{"formula": "Cs2TlCuVTe4", "sg": "Pna2_1", "xc": "Boltzmann equation in r2SCAN", "remark": "without scattering by spins", "ratio of maximum to minimum directional lattice thermal conductivity at 300 K from the Boltzmann transport equation with the r2SCAN functional": 1.84, "lattice thermal conductivity along the least conductive direction at 300 K (BTE, r2SCAN) [W m-1 K-1]": 0.20, "r²SCAN-calculated mean κ_ph at 300 K [W m-1 K-1]": 0.26}
{"formula": "amorphous Fe55B25Co20", "xc": "r2SCAN", "remark": "a learned potential made the glass", "density ρ [g/cm3]": 7.491, "CN_avg": 12.17, "average nearest-neighbor bond length [Å]": 2.435, "ΔE_form [eV/atom]": -0.009}
{"formula": "GaN/Al0.3125Ga0.6875N on ZnO(0001)", "xc": "HSE06 + SOC", "conduction band offset E_c(Al0.3125Ga0.6875N) − E_c(GaN) [eV]": 0.322, "calculated E_g(GaN) [eV]": 3.04, "calculated E_g(Al0.3125Ga0.6875N) [eV]": 3.55}
{"formula": "Pt4GaGe", "sg": "P4/mmm", "xc": "r2SCAN", "shortest Pt–Ge distance [Å]": 2.51, "shortest Pt–Ga distance [Å]": 2.52}
{"formula": "Zr5Sn3P", "sg": "P6_3/mcm", "xc": "r2SCAN", "interband part of Im ε(ω) at a photon energy of 0.5 eV": 36, "interband part of Im ε(ω) at a photon energy of 0.75 eV": 30, "interband part of Im ε(ω) at a photon energy of 1 eV": 30, "interband part of Im ε(ω) at a photon energy of 1.25 eV": 21, "interband part of Im ε(ω) at a photon energy of 1.5 eV": 21, "interband part of Im ε(ω) at a photon energy of 2 eV": 22}
{"formula": "Mg6PtGa", "sg": "I4/mmm", "xc": "r2SCAN", "shortest Mg–Ga distance [Å]": 2.79, "shortest Mg–Pt distance [Å]": 2.79, "distance between nearest magnesium atoms [Å]": 2.99}
{"formula": "C2H12F6N6Ti", "sg": "C2/m", "xc": "rVV10", "bulk modulus [GPa]": 22}
{"formula": "ε-Ag3Sn", "sg": "Pmmn", "case": "-2% biaxial strain in the (001) plane", "xc": "MACE-MPA-0 (machine-learned potential)", "softest optical mode frequency at q = 0 (negative if unstable) [1/cm]": 47.27}